Q: What does MS2 give for VO (space group P-62m)?
A: The volume of the unit cell (6 atoms) is 59.30 Å³.

Q: What does r2SCAN+D3(BJ)-ATM give for Sr₂ZrSnO₆ (space group C2/m, No. 12)?
A: The unit cell volume (Z = 2) is 270.2 Å³ and the volume per atom is 13.51 Å³.

Q: What does PBEsol give for Fe2Co6NiSi3 (space group I4/mmm)?
A: The cell volume V is 253.0 Å³ and the number of atoms in the cell is 24.

Q: What does r²SCAN give for cubic BTO (space group Pm3̄m, No. 221)?
A: The volume of the conventional unit cell is 63.71 Å³ and the number of formula units Z is 1.